Simulation summary

Compound & Symmetry & System & Functional & Result \\
\hline
Fm-3m Cs2PbCl6(110) on Fd-3m Si(110), fit 2 & - & - & r2SCAN+rVV10 with HSE06 band edges & hole barrier from Cs$_2$PbCl$_6$ into Si -1.71 eV; electron barrier from Si into Cs$_2$PbCl$_6$ -0.405 eV \\
Sr$_2$MgTeO$_6$ & C2/m, No. 12 & vacant strontium site & r2SCAN with HSE06 band edges & spectral width of the emission at T = 300 K (e⁻ capture, initial q = -1) 0.68 eV \\